DFT results

1. orthorhombic SmAuAs2 (Pnma, orthorhombic): r²SCAN average interband ε₂ between 800 and 2500 nm 18
2. monoclinic Rb2Na(O2)4 (C2/m, monoclinic): HSE calculated bandgap Eg for a single spin orientation 5.43 eV
3. monoclinic RbZnPO4 (rubidium zinc phosphate) (P21, monoclinic): r²SCAN G-modulus 20.2 GPa, Young modulus 52.1 GPa, transverse contraction ratio 0.29, density 3.81 g/cc, bulk modulus 39.8 GPa, Ranganathan–Ostoja-Starzewski anisotropy index 0.78
4. Rb2Se(110) covered by CdTe(110): r2SCAN+rVV10 ideal work of separation (W_sep) 0.48 J m-2, closest atomic contact across the interface 2.62 Å, interface dipole Δ 2.00 eV
5. triclinic Cu2IrO4 (P-1, triclinic): r²SCAN average volume per atom 10.3 Å3/atom
6. orthorhombic Y3Te4 (Pbam, orthorhombic): r2SCAN+rVV10 volume-specific absorption cross-section σ_abs/V of a small sphere in H₂O (400–700 nm) 6.7 μm²/μm³, volume-specific absorption cross-section σ_abs/V of a small sphere in H₂O (700–1350 nm) 6.2 μm²/μm³
7. WCo2Ir (Cmcm): r²SCAN C11 487 GPa, C12 214 GPa, C13 171 GPa, C22 504 GPa, C23 132 GPa, C33 525 GPa
8. tetragonal Rb2NaUF8 (I-4m2, tetragonal): HSE calculated VBM–CBM gap 3.40 eV
9. orthorhombic Au3Sn4As (Cmmm, orthorhombic): r²SCAN resistivity × MFP, worst axis 13.8 ×10⁻¹⁶ Ω m²
10. CoSi2(111) covered by LaMg(111): r2SCAN+rVV10 ideal work of separation (W_sep) 3.09 J m-2, closest atomic contact across the interface 2.59 Å, work function difference (LaMg minus CoSi2) -2.71 eV
11. Sr7GeN6 (Pbcn), Cr on Ge's site: r2SCAN with HSE06 band edges (remark: further charges may be stable) (+1/+2) defect level above the top of the valence band 1.37 eV, (+1/+2) defect level below the bottom of the conduction band 0.78 eV
12. CdInPS (R3m), Sn on In's site, in the growth that favours it most: r2SCAN+rVV10 with HSE06 band edges formation energy at the VBM for charge state +1 -0.93 eV, formation energy at the VBM for charge state 0 0.64 eV
13. Cu3PSe2S2 (Pmn21), Er on Cu's site, site 2a at 0 0.17 0: HSE (remark: further charges may be stable; 4f levels left out) (+1/+2) defect level above the top of the valence band 0.74 eV, (+1/+2) defect level below the bottom of the conduction band 0.83 eV, (0/+1) defect level above the top of the valence band 0.77 eV, donor ionization energy (0/+1) 0.80 eV
14. triclinic ZnNi2AsO6 (P1, triclinic): r2SCAN+U antiferromagnetic ordering temperature 98 K, magnetic ordering temperature in the mean-field approximation 155 K, θCW 38 K, magnon energy bandwidth 98 meV, highest magnon speed 9.3 km s⁻¹
15. TeO2(110) covered by WSi2(110): r2SCAN+rVV10 closest atomic contact across the interface 1.71 Å, interface dipole Δ 0.25 eV
16. monoclinic BaMnP2O7 (P21/c, monoclinic), at 600 K: r2SCAN+U intragrain lattice thermal conductivity along a for a grain size of 100 nm 0.92 W/(m K), single-grain lattice thermal conductivity κl (b axis, 100 nm grain) 1.1 W/(m K), lattice contribution to the thermal conductivity along c within one grain of size 100 nm 0.73 W/(m K)